DFT results

PdPtZn10 [C2/m] | DFT (r2SCAN) | frequency of the lowest Γ-point optical mode (negative values denote imaginary frequencies) 62.79 cm^-1
Cs2 O3 Pb1 [Cmcm] | r²SCAN+rVV10 | magnetic moment per atom 0.00 μ_B/atom
Na3Ca2SbS6 [C2/m] | r²SCAN shifted to the HSE06 gap | zero-frequency electronic refractive index 2.27 | high-frequency dielectric constant ε_∞ 5.15 | n at 589 nm 2.66 | optical birefringence (λ → ∞) 0.076 | birefringence Δn at 589 nm 0.267 | direct absorption edge (α = 1 μm⁻¹) 1.96 eV
Hg1 Te2 Zn1 [P1], V_Te[0] (site 5 of 6), 24-atom supercell | DFT-PBEsol | calculated max. energy gap near E_F 0.630 eV | calculated energy of the lowest unoccupied state relative to the highest occupied state 0.630 eV
La5Bi2O12 [C2/m] | DFT (r2SCAN) | CIELAB lightness L* 46 | a* -2 | CIELAB b* -3 | metric chroma C*_ab 3
CdPtSeO6 [P-31c] | r²SCAN+rVV10 | mass density 7.68 g/cm³ | ΔE vs. competing phases 30 meV per atom | atomization energy per atom 3.91 eV per atom
DyTiO3Cl [C2/m] | r²SCAN shifted to the HSE06 gap | zero-frequency electronic refractive index 2.02 | high-frequency dielectric constant ε_∞ 4.07 | n at 589 nm 2.06 | optical birefringence (λ → ∞) 0.052 | birefringence Δn at 589 nm 0.059 | V_d 32
Cu1 Mg1 O4 V1 [Cmcm], electron carriers | HSE06 + spin-orbit coupling (remark: The electrons are so heavy that they may hop rather than move in bands, which the calculation assumes) | thermopower S with 1e+18 carriers/cm³ at 600 K -811 uV/K | thermopower S with 1e+19 carriers/cm³ at 600 K -612 uV/K | thermopower S with 1e+20 carriers/cm³ at 600 K -414 uV/K | thermopower S with 1e+21 carriers/cm³ at 600 K -219 uV/K
amorphous In2O3–WO3 (66.7 mol% In2O3, 33.3 mol% WO3) | r²SCAN+rVV10 (remark: a learned potential made the glass) | ion-clamped dielectric constant 4.28 | static dielectric constant 16.3
Cm(CN2)F [Cmcm] | DFT (r2SCAN) | E_hull 0.0 meV per atom | atomization energy per atom 6.11 eV per atom | mass density 8.22 g/cm³ | total magnetization 0.00 μB per formula unit | heat of formation with spin-orbit effects included -1.726 eV per atom
C1 Ge1 Pb2 [R3m], -0.75% uniaxial strain parallel to [0001] | PET-OMat-S (machine-learned potential) | average volume per atom 26.1 Å³ per atom
Cu1 Ni3 Si4 U2 [P-4m2] | DFT (r2SCAN) | g(E_F) 0.59 per eV per atom
W in contact with CdS(10-10) | r²SCAN with HSE06 band edges (remark: this method failed a lab check: a barrier's change between two contacts on one III–V crystal; this method failed a lab check: a barrier's change between two nitrides or other such compounds on Si or Ge) | n-SBH -0.16 eV | p-SBH 2.33 eV
Al4 Mn2 Ni1 Pd1 [Pmmm], ε_biax = +4.5% in the (001) plane | DFT-PBEsol | D(E) averaged from about 0.4 eV below to about 0.4 eV above E_F 0.520 states/eV per atom | spin polarization ratio near the Fermi energy -20.61 % | maximum local spin moment 2.343 μB | ΔE vs. the undeformed cell 36.02 meV per atom | average in-plane normal stress (+ tensile, − compressive) 9.690 GPa
Cs3 Er2 La1 Se6 [C2/m] | r²SCAN+rVV10 | b-axis electron effective mass 0.47 mₑ | electron effective mass at 6° from the a axis 0.48 mₑ | electron effective mass along a direction 6° from the reciprocal axis c* 0.58 mₑ
B1 K1 O3 Sr1 [P6_3/mmc] | DFT (r2SCAN) | calculated minimum vertical gap between the valence and conduction bands 3.46 eV
Ba5 Si4 [C2/m] | DFT (r2SCAN) | average QTAIM charge of Ba 1.09 e | average QTAIM charge of Si -1.36 e
MgAl2SiN4 [I-42m] | DD-RSH-CAM | bandgap calculated with the DD-RSH-CAM functional 5.50 eV
O7 S3 Si2 Yb4 [I4_1/amd] | DFT (r2SCAN) | formation enthalpy -2.88 eV per atom
Cu1 O4 Se1 [C2/c], temperature: 600 K | DFT (r2SCAN) | lattice thermal conductivity κ_L 2.7 W m-1 K-1 | lattice thermal conductivity without isotope scattering 2.7 W m-1 K-1 | polycrystalline lattice thermal conductivity (100 nm grain size) 2.2 W m-1 K-1 | lattice heat diffusivity 1.0 mm²/s | isochoric volumetric heat capacity 2.62 MJ/(m³ K) | heat-capacity-weighted mean anharmonic linewidth relative to frequency (%) 5.9
Hf2 Ir1 [I4/mcm] | DFT (r2SCAN) | electronic density of states N(E_F) with SO coupling 0.86 per eV per atom | cohesive energy with SOC 6.91 eV per atom
Hf3 P2 Sb2 Ti1 [P3m1] | DFT (r2SCAN) | reflectance trough wavelength 460 nm | reflectance at the local minimum of the reflection spectrum 43 %
As2 B3 Sb1 [I-4m2], (001)-plane biaxial strain: +2%, cell clamped out of plane | evGW0@r²SCAN | calculated bandgap energy 1.39 eV
ScGe [Cmcm], +1.6% biaxial strain in the (001) plane, other dimensions held | hybrid DFT (HSE06) (remark: without LO-TO splitting) | highest phonon wavenumber at q = 0 (without LO–TO splitting) 260 cm^-1